| Compound | Space group | Functional | Result |
|---|---|---|---|
| Ca₂ScIn₃ | #65 | r2SCAN | imaginary part of the interband dielectric function at 3 eV 10; imaginary part of the interband dielectric function at 5 eV 5.6 |
| Cu₂RhSe₂S | #12 | r2SCAN | 400–700 nm absorption cross section per volume of a sphere in water in the small-particle limit 21 μm²/μm³; 700–1350 nm absorption cross section per volume of a sphere in water in the small-particle limit 5.6 μm²/μm³ |
| Sr3Au2Bi2 | C2/m | r²SCAN+rVV10 | minimum Au–Au interatomic distance 2.77 Å; nearest-neighbour Au–Bi distance 2.98 Å; nearest-neighbour Sr–Au distance 3.16 Å |
| ThIrGa | #189 | r2SCAN | imaginary part of the interband dielectric function at 0.5 eV 72; imaginary part of the interband dielectric function at 0.75 eV 50; imaginary part of the interband dielectric function at 1 eV 36; imaginary part of the interband dielectric function at 1.25 eV 28; imaginary part of the interband dielectric function at 1.5 eV 25; imaginary part of the interband dielectric function at 2 eV 19 |